When Se-Ge-Si glass (27 at.% Ge and 18 at.% Si, balance Se) is calculated with HSE (remark: a learned potential made the glass), the theoretical Eg (without band tails) is 2.150 eV.

When Te-Ge-Si glass (21 at.% Ge and 5 at.% Si, balance Te) is calculated with HSE (remark: a learned potential made the glass), the theoretical Eg (without band tails) is 1.338 eV.

When Te-As-Si-Se-Ga glass (25 at.% As, 16 at.% Si, 13.2 at.% Se and 12 at.% Ga, balance Te) is calculated with HSE (remark: a learned potential made the glass), the theoretical Eg (without band tails) is 1.739 eV.

When amorphous Si10Ge6S84 is calculated with HSE (remark: a learned potential made the glass), the theoretical Eg (without band tails) is 3.357 eV.